First-principles data

HSE06 hybrid DFT run on As2 Be1 Sr2 [No. 36] finished: unit cell volume = 532.8 Å³, number of formula units Z = 4
r2SCAN meta-GGA run on FeTh2N3 [Immm] finished: unit-cell volume (12 atoms) = 176.4 Å³, volume per atom = 14.70 Å³
r2SCAN meta-GGA run on Hf4 La1 Mo2 [No. 129] finished: unit cell volume = 1518 Å³, number of atoms in the cell = 70
r2SCAN+rVV10 run on NF3 [I-43m] finished: unit-cell volume = 440.3 Å³, number of atoms in the cell = 32
mBEEF run on Pt1 W1 [No. 51] finished: volume of the unit cell = 58.85 Å³, number of atoms in the cell = 4
DFT-LDA run on Li1 Sb1 Sr1 [No. 189] finished: conventional cell volume = 237.0 Å³, number of atoms in the cell = 9
r2SCAN+rVV10 run on ordered Hg0.5Zn0.5BeSe2 [No. 121] finished: unit cell volume (16 atoms) = 335.7 Å³
BEEF-vdW run on Si2 V1 W1 [No. 187] finished: unit cell volume = 56.66 Å³, number of atoms in the cell = 4, volume per atom = 14.17 Å³
r2SCAN+rVV10 run on Hg1 Na2 Se4 Sn1 [No. 82] finished: conventional cell volume (Z = 2) = 477.3 Å³, volume per atom = 29.83 Å³
DFT-LDA run on Bi2 H2 S1 Te1 [No. 164] finished: volume of the conventional unit cell (6 atoms) = 110.7 Å³
SCAN run on argyrodite-type Ag8SiS6 [No. 33] (remark: it relaxed far from the starting structure) finished: conventional cell volume (60 atoms) = 1180 Å³, volume per atom = 19.66 Å³
r2SCAN+rVV10 run on Al4 Bi4 Sc1 [No. 164] finished: cell volume V = 266.8 Å³, number of atoms in the cell = 9
PET-OMat-S (machine-learned potential) run on K4 P2 Sn1 [No. 166] finished: unit cell volume (hexagonal axes, Z = 3) = 799.4 Å³, volume per atom = 38.07 Å³
r2SCAN meta-GGA run on Bi1 Cu1 Se1 Te1 [No. 160] finished: volume of the unit cell (hexagonal axes, 12 atoms) = 370.5 Å³
HSEsol+SOC run on Ni3 Ti5 [No. 123] finished: unit cell volume (8 atoms) = 110.7 Å³
PET-OMAD-S (machine-learned potential) run on Hf5 W4 [No. 139] finished: unit cell volume = 334.4 Å³, number of atoms in the cell = 18
MACE-MPA-0 (machine-learned potential) run on Be2 P2 Ta1 V1 [No. 187] (remark: doubtful: it relaxed to a cell whose proportions differ from the given one's by over 8%) finished: volume of the unit cell (Z = 1) = 64.53 Å³
r2SCAN meta-GGA run on Ge1 Pb3 Sc2 [No. 6] finished: cell volume = 144.7 Å³, number of atoms in the cell = 6
rev-vdW-DF2 run on ordered GeS0.5Se1.5 [No. 2] finished: volume of the unit cell (12 atoms) = 276.5 Å³
r2SCAN meta-GGA run on tetragonal perovskite barium metaplumbate finished: unit cell volume (Z = 4) = 315.2 Å³
PET-OMAD-S (machine-learned potential) run on C3 Nb1 Si1 Ta3 [No. 71] finished: unit-cell volume = 198.2 Å³, number of atoms in the cell = 16
rev-vdW-DF2 run on KCu2As2 [I4/mmm] finished: conventional cell volume = 189.3 Å³, number of atoms in the cell = 10
DFT (PBEsol) run on Ge7 Se6 Te1 [No. 12] finished: volume of the conventional unit cell (28 atoms) = 619.2 Å³
HSE06 hybrid DFT run on B2 Cr1 O6 Sc1 [No. 148] finished: conventional cell volume (hexagonal axes, Z = 3) = 279.3 Å³
DFT (PBEsol) run on Au4 Ba3 Sn2 Sr1 [No. 5] finished: volume of the unit cell = 574.9 Å³, number of formula units Z = 2
DFT-LDA run on CsNaLiTaS4 [I-4] finished: volume of the conventional unit cell (Z = 2) = 410.4 Å³
PET-OMAD-S (machine-learned potential) run on W4GaS8 [F-43m] finished: cell volume = 903.3 Å³, number of atoms in the cell = 52
DFT (PBEsol) run on Al1 Mo2 V3 [No. 123] finished: unit cell volume (Z = 1) = 84.47 Å³, volume per atom = 14.08 Å³
r2SCAN+rVV10 run on barium hydride iodide [No. 187] finished: unit-cell volume = 87.81 Å³, number of atoms in the cell = 3
SevenNet-l3i5+D3(BJ) (machine-learned potential) run on Hf1 O6 Pb2 Ti1 [No. 99] finished: cell volume = 135.3 Å³, number of formula units Z = 1, volume per atom = 13.53 Å³
PET-OMAD-S (machine-learned potential) run on Co3 O6 Pd2 Pt1 [No. 12] finished: conventional cell volume (Z = 2) = 241.5 Å³
MACE-MPA-0 (machine-learned potential) run on MoSi2-type Ti2Pd finished: volume of the unit cell (Z = 2) = 95.97 Å³